Mn3Pt3Ni2 in P4mm by PW91 (remark: not the ground state) → total magnetic moment 11.64 μB per formula unit
Te3SeO8 in P21 by HSE06+D3 → total magnetic moment 0.00 μB per formula unit
BaZnSbTe4 in P2/c by DFT (r2SCAN) → total magnetic moment 0.00 μB per formula unit
Cs2P2S6 in Immm by DFT (r2SCAN) → total magnetic moment 0.00 μB per formula unit
Sr7Ag8Be(AsO4)8 in P1 by hybrid DFT (HSE06) → total magnetic moment 0.00 μB per formula unit
RhNi2Au2B2 in Pbam by DFT-PBE → total magnetic moment 0.00 μB per formula unit
P2Te3 in R-3m by r²SCAN+D4 → total magnetic moment 0.00 μB per formula unit
Mg2Ir5NiC2 in P4/mbm by DFT-PBE → total magnetic moment 0.00 μB per formula unit
CuF2 in P42/mnm by v2-sregTM (remark: other calculations of this phase find no net moment) → total magnetic moment 1.00 μB per formula unit
HgFeAl4Se8 in F-43m by DFT-PBEsol (remark: another spin order may be lower) → total magnetic moment 4.00 μB per formula unit
C6N4Se2Cl2 in P42/m by r²SCAN+D4 → total magnetic moment 0.00 μB per formula unit
Li3Be2(PO4)F4 in P-4 by DFT (r2SCAN) → total magnetic moment 0.00 μB per formula unit
Hf3ZrN3 in I-43m by DFT (r2SCAN) (remark: the magnetic order is undecided) → total magnetic moment 0.48 μB per formula unit
Ba2N (dibarium nitride) in P63mc by optB86b-vdW → total magnetic moment 0.00 μB per formula unit
NbSbO4 in C2/c by DFT (r2SCAN) → total magnetic moment 0.00 μB per formula unit
MnGa2Se4 in I-42m by DFT-PBE (remark: not the ground state) → total magnetic moment 5.00 μB per formula unit
RbMgBi in P4/nmm by DFT (r2SCAN) → total magnetic moment 0.00 μB per formula unit
SrLaMgPN4 in I-4 by hybrid DFT (HSE06) → total magnetic moment 0.00 μB per formula unit
Au4SnS2F4 in P4/mnc by r²SCAN+rVV10 → total magnetic moment 0.00 μB per formula unit
AgCo2InTe6 in P1 by r²SCAN+rVV10 (remark: the magnetic order is undecided) → total magnetic moment 1.5 μB per formula unit
L21 Rh2MnGe by rVV10 (remark: in its own antiferromagnetic order) → total magnetic moment 0.00 μB per formula unit
CdSnP14 in Pnma by DFT (r2SCAN) → total magnetic moment 0.00 μB per formula unit
TlCoCl3 (thallium cobalt trichloride) in P63/mmc by PBEsol+SOC (remark: other calculations of this phase find no net moment) → total magnetic moment 3.0 μB per formula unit
KV2O5 in Cmme by r²SCAN+U → total magnetic moment 0.00 μB per formula unit
CsTiON in Pbca by DFT (r2SCAN) → total magnetic moment 0.00 μB per formula unit
L12 Ni3Sn in Pm-3m by DFT (r2SCAN) → total magnetic moment 0.00 μB per formula unit
Tl3NiF6 in Fm-3m by DFT (r2SCAN) (remark: another spin order may be lower) → total magnetic moment 1.0 μB per formula unit
TbNiGa in Pnma by DFT (r2SCAN) (remark: 4f moments left out) → total magnetic moment 0.00 μB per formula unit
TiMnIr2 in Fm-3m by r²SCAN+rVV10 → total magnetic moment 4.9 μB per formula unit
FePb2 in P42/mnm by hybrid DFT (HSE06) (remark: not the ground state) → total magnetic moment 3.05 μB per formula unit
Fe3SSe2 in P-3m1 by DFT (LDA) (remark: another spin order may be lower) → total magnetic moment 5.60 μB per formula unit
Y3BiO6 in P1 by r²SCAN+rVV10 → total magnetic moment 0.00 μB per formula unit